[PET-OMAD-S (machine-learned potential)] CdZnSSe (P3m1): lowest optical phonon at the zone centre (negative if imaginary) = 46.55 cm⁻¹, mean linear thermal expansion coefficient at 300 K = 5.409 10⁻⁶/K, thermal expansion coefficient across the c axis at 300 K = 12.58 10⁻⁶/K, thermal expansion coefficient along the c axis at 300 K = -8.941 10⁻⁶/K, mean Grüneisen parameter at 300 K = 0.593, heat capacity at constant pressure at 300 K = 93.84 J/(mol K)
[GGA-PBEsol] collapsed tetragonal CaFe2As2: lowest optical phonon at the zone centre (negative if imaginary) = 157.5 cm⁻¹, mean linear thermal expansion coefficient at 300 K = 12.40 10⁻⁶/K, mean Grüneisen parameter at 300 K = 1.533, heat capacity at constant pressure at 300 K = 117.30 J/(mol K), entropy at 298.15 K = 141.70 J/(mol K)